First-principles data

PET-OMAD-S (machine-learned potential) gives AsTeTi [Immm] a cell volume V of 236.1 Å³ and a number of formula units Z of 4. r2SCAN+rVV10 gives CsSe$_5$Ta [C2] a unit cell volume of 896.0 Å³ and a number of atoms in the cell of 28. r2SCAN+SOC predicts that AgIrSn$_4$ [P4/mmm] has a conventional cell volume of 140.1 Å³, a number of formula units Z of 1 and a volume per atom of 23.36 Å³. r2SCAN predicts that La$_4$N$_2$S$_3$ [C2/c] has a cell volume (36 atoms) of 855.7 Å³. r2SCAN+U gives Al$_2$CrGaO$_6$ [Cm] a unit cell volume (40 atoms) of 397.6 Å³. r2SCAN+U predicts that B$_2$MoO$_6$V [R$\bar{3}$] has a unit cell volume (hexagonal axes) of 287.1 Å³ and a number of atoms in the cell of 30. HSE06 gives wolframite-type MoO$_4$Zn a volume of the unit cell of 132.0 Å³, a number of formula units Z of 2 and a volume per atom of 11.00 Å³. PBEsol predicts that Pd$_3$Sc$_2$Si$_4$Zn [P$\bar{4}$m2] has a cell volume V (Z = 1) of 156.9 Å³ and a volume per atom of 15.69 Å³. r2SCAN predicts that Al$_2$As$_7$Y$_6$ [R$\bar{3}$] has a conventional cell volume (hexagonal axes, 45 atoms) of 1073 Å³. HSE06 predicts that TaAs2 [P6222] has a cell volume of 148.5 Å³, a number of atoms in the cell of 9 and a volume per atom of 16.50 Å³. PET-OMat-S (machine-learned potential) predicts that AuNi$_2$Te$_6$ [P$\bar{3}$1m] has a cell volume V (9 atoms) of 218.0 Å³. PET-OMAD-S (machine-learned potential) gives Cd$_3$S$_2$Se$_4$Zn$_3$ [Pm] a unit-cell volume of 288.1 Å³ and a number of formula units Z of 1.